Calculated properties

B substituting for Ge at the NiGe(212)/Ge(001) interface, 1.55×10¹⁴ per cm²; r2SCAN meta-GGA (remark: the Fermi level reaches a band edge; an idealized interface; this method failed its lab check); change in n-type Schottky barrier height (doped − undoped) 0.05 eV
Ag2 Ga1 In1 O4 (P-3m1, #164), antisite In on the Ga sublattice (InGa), in equilibrium with the phases into which the crystal would decompose; r2SCAN with HSE06 band edges (remark: Its formation energy is below zero at every Fermi level, so either the crystal takes up this defect in bulk, or a competing phase that would limit it isn't listed); defect formation energy of the 0 charge state for EF at the valence band edge -0.35 eV